Computed values

| crystal | symmetry | functional | remark | result |
|---|---|---|---|---|
| ZrIrPd₂ | P4/mmm, no. 123 | r2SCAN meta-GGA | - | states at Fermi level with spin-orbit coupling 0.72 per eV per atom |
| ordered Hf₀.₅Zr₀.₅Sb₀.₅As₀.₅ | P6₃mc, no. 186 | r2SCAN meta-GGA | - | states at Fermi level with spin-orbit coupling 0.25 per eV per atom |
| Ag₆AuIn₂ | C2/m, no. 12 | r2SCAN meta-GGA | - | states at Fermi level with spin-orbit coupling 0.27 per eV per atom |
| ordered BaPd₃Sb₀.₅As₀.₅ | R3̄m, no. 166 | r2SCAN meta-GGA | - | states at Fermi level with spin-orbit coupling 0.52 per eV per atom |
| Ba₂SmReO₆ | Fm3̄m, no. 225 | r2SCAN meta-GGA | 4f levels left out | states at Fermi level with spin-orbit coupling 0.47 per eV per atom |
| Ca₄AuIn | P2₁/m, no. 11 | r2SCAN meta-GGA | - | states at Fermi level with spin-orbit coupling 0.63 per eV per atom |
| CaAcZnGa | F4̄3m, no. 216 | r2SCAN meta-GGA | - | states at Fermi level with spin-orbit coupling 0.34 per eV per atom |
| BaSr₂Au₉ | R3̄m, no. 166 | r2SCAN meta-GGA | - | states at Fermi level with spin-orbit coupling 0.44 per eV per atom |
| TiRhPt | P6₃/mmc, no. 194 | r2SCAN meta-GGA | - | states at Fermi level with spin-orbit coupling 0.63 per eV per atom; cohesive energy with spin-orbit coupling 5.87 eV/atom |
| Pd₄SnAs | Pnma, no. 62 | r2SCAN meta-GGA | - | states at Fermi level with spin-orbit coupling 0.28 per eV per atom |
| Ag2AuF8 | C2/m | r2SCAN meta-GGA | - | states at Fermi level with spin-orbit coupling 0.20 per eV per atom |
| Au4In3Sn3 | Cm | r2SCAN meta-GGA | - | states at Fermi level with spin-orbit coupling 0.32 per eV per atom |
| Hf₄AsTe₅ | C2/m, no. 12 | r2SCAN+rVV10 | - | states at Fermi level with spin-orbit coupling 0.30 per eV per atom |
| Yb2RuOsO6 | C2/m | r2SCAN meta-GGA | - | states at Fermi level with spin-orbit coupling 0.84 per eV per atom |
| Sc2Hf2Zr | Cmcm | r2SCAN meta-GGA | - | states at Fermi level with spin-orbit coupling 1.36 per eV per atom; cohesive energy with spin-orbit coupling 5.06 eV/atom |
| LiAc₂MnO₆ | Fm3̄m, no. 225 | r2SCAN+U | - | states at Fermi level with spin-orbit coupling 0.68 per eV per atom |
| Ca₂PtAu | Amm2, no. 38 | r2SCAN meta-GGA | - | states at Fermi level with spin-orbit coupling 0.36 per eV per atom |
| Sc2Te | Pnma | r2SCAN meta-GGA | - | states at Fermi level with spin-orbit coupling 0.80 per eV per atom |
| Sr₂MnIr₃Ge₄ | P4̄m2, no. 115 | r2SCAN meta-GGA | - | states at Fermi level with spin-orbit coupling 0.55 per eV per atom |
| K₂LiPa₃S₈ | Cm, no. 8 | r2SCAN+rVV10 | - | states at Fermi level with spin-orbit coupling 0.35 per eV per atom |
| Ta₅Ru₆Rh | Immm, no. 71 | r2SCAN meta-GGA | - | states at Fermi level with spin-orbit coupling 0.51 per eV per atom; cohesive energy with spin-orbit coupling 7.04 eV/atom |
| V₂NiPt₃ | Cmmm, no. 65 | r2SCAN meta-GGA | - | states at Fermi level with spin-orbit coupling 0.95 per eV per atom; cohesive energy with spin-orbit coupling 5.37 eV/atom |
| BaPt | Cmcm, no. 63 | r2SCAN meta-GGA | - | states at Fermi level with spin-orbit coupling 0.08 per eV per atom |
| BiNiO₃ | R3, no. 146 | r2SCAN+U | - | states at Fermi level with spin-orbit coupling 0.16 per eV per atom |